Simulation summary

MnRu2Li in Fm-3m / DFT (PBEsol) (remark: not the ground state) / density ρ: 9.325 g/cm³ / average nearest-neighbour interatomic distance: 2.481 angstrom / cell parameter a: 5.729 angstrom / average of the 8 shortest interatomic distances from the Ru site: 2.481 angstrom
Fe3Al in Fm-3m, (111) surface, ending in half a plane of Fe over Fe and Al / r2SCAN meta-GGA / electron work function: 3.80 eV
Ag₂GaZn₉ in No. 123 / r2SCAN meta-GGA / interband ε2 at 3 eV: 8.1 / interband ε2 at 5 eV: 2.0
IrPd3 in I4/mmm / r2SCAN meta-GGA / Ir 5d PDOS per atom integrated over occupied states: 7.9 / DOS-weighted average of E − EF over occupied Ir 5d states: -2.79 eV / Pd 4d PDOS per atom integrated over occupied states: 9.2 / DOS-weighted average of E − EF over occupied Pd 4d states: -3.14 eV
Nb3Bi in Pm-3n / r2SCAN meta-GGA / elastic stiffness constant C11: 304 GPa / elastic stiffness constant C12: 100 GPa / elastic stiffness constant C44: 54.1 GPa
O₁₂UY₆ in No. 148 / HSE06 hybrid DFT / theoretical bandgap: 3.76 eV
BaO₁₄P₄Rh₂ in No. 2 / r2SCAN shifted to the HSE06 gap / absorption threshold for vertical transitions at α = 1 μm⁻¹: 3.86 eV / theoretical onset energy in excess of the band gap Eg: 0.10 eV / absorption threshold for vertical transitions at α = 10 μm⁻¹: 4.20 eV / α_direct at λ = 589 nm: 0.00 per μm / maximum theoretical PV efficiency for a 0.5-micrometer-thick absorber (direct absorption only): 0.1 %
AsBa₅OSb₂ in No. 36 / r2SCAN+rVV10 / mean atomic volume: 35.0 Å3/atom
Sr12Co5FeGa6As6O18 in C222 / DFT (PBEsol) / E_form: -1.95 eV atom⁻¹
F₆GaLu in No. 148 / SevenNet-l3i5 (machine-learned potential) / E_form: -3.45 eV atom⁻¹
fluorite-type Cl₂Sr / r2SCAN0 / bulk elastic modulus: 38 GPa [experimental value: bulk modulus = 36.81 GPa (fluorite, single crystal, 298 K, adiabatic, Hill average from single-crystal elastic constants, Brillouin scattering)]
As₂CsMg₄P in No. 123 / PET-MAD-S 1.6+D3(BJ) (machine-learned potential) / lowest zone-center optical phonon frequency (negative if imaginary): 49.53 1/cm / mean κ_lat (T = 300 K): 3.010 W m⁻¹ K⁻¹ / κL (⊥ c, 300 K): 3.939 W m⁻¹ K⁻¹ / c-axis lattice thermal conductivity at room temperature: 1.152 W m⁻¹ K⁻¹ / mean κ_lat of the monoisotopic crystal at room temperature: 3.069 W m⁻¹ K⁻¹